Computed values

r2SCAN+U+rVV10 shifted to the HSE06 gap predicts that Cl₆Cs₂RbTi (C2/m) has a computed absorption onset energy minus bandgap of 2.07 eV, a direct optical absorption onset E_onset at 10 μm⁻¹ of 5.03 eV, an absorption coefficient at 589 nm from direct transitions of 0.00 per μm and an ideal PCE at 0.5 μm absorber thickness (direct transitions only) of 0.8 %.
r2SCAN+U shifted to the HSE06 gap predicts that LiAc4Ti3O12 (P-1) has a computed absorption onset energy minus bandgap of 0.22 eV, a direct optical absorption onset E_onset at 10 μm⁻¹ of 1.97 eV, an absorption coefficient at 589 nm from direct transitions of 15 per μm and an ideal PCE at 0.5 μm absorber thickness (direct transitions only) of 17.6 %.
r2SCAN+rVV10 shifted to the HSE06 gap predicts that C₃₈H₂₂Br₂N₂O₆Zn (P1̄) has a computed absorption onset energy minus bandgap of 0.02 eV, a direct optical absorption onset E_onset at 10 μm⁻¹ of 2.28 eV, an absorption coefficient at 589 nm from direct transitions of 0.00 per μm and an ideal PCE at 0.5 μm absorber thickness (direct transitions only) of 12.3 %.
r2SCAN+U+rVV10 shifted to the HSE06 gap predicts that I₄MnSn (C2/m) has a computed absorption onset energy minus bandgap of 0.23 eV, a direct optical absorption onset E_onset at 10 μm⁻¹ of 3.22 eV, an absorption coefficient at 589 nm from direct transitions of 0.00 per μm and an ideal PCE at 0.5 μm absorber thickness (direct transitions only) of 5.6 %.
r2SCAN shifted to the HSE06 gap gives AuGaS₂ (Cc) a computed absorption onset energy minus bandgap of 0.69 eV, a direct optical absorption onset E_onset at 10 μm⁻¹ of 3.28 eV, an absorption coefficient at 589 nm from direct transitions of 0.00 per μm and an ideal PCE at 0.5 μm absorber thickness (direct transitions only) of 5.3 %.
r2SCAN+rVV10 shifted to the HSE06 gap predicts that γ-diindium trisulfide (P3̄m1) has a computed absorption onset energy minus bandgap of 0.58 eV, a direct optical absorption onset E_onset at 10 μm⁻¹ of 3.29 eV, an absorption coefficient at 589 nm from direct transitions of 2.4 per μm and an ideal PCE at 0.5 μm absorber thickness (direct transitions only) of 14.4 %.
r2SCAN+rVV10 shifted to the HSE06 gap predicts that Br₈S₉Ta₄ (I4mm) has a computed absorption onset energy minus bandgap of 0.06 eV, a direct optical absorption onset E_onset at 10 μm⁻¹ of 1.87 eV, an absorption coefficient at 589 nm from direct transitions of 7.1 per μm and an ideal PCE at 0.5 μm absorber thickness (direct transitions only) of 22.2 %.
r2SCAN+rVV10 shifted to the HSE06 gap predicts that C₁₂H₁₀ClIN₂ (P1̄) has a computed absorption onset energy minus bandgap of 0.07 eV, a direct optical absorption onset E_onset at 10 μm⁻¹ of 3.53 eV, an absorption coefficient at 589 nm from direct transitions of 0.00 per μm and an ideal PCE at 0.5 μm absorber thickness (direct transitions only) of 10.0 %.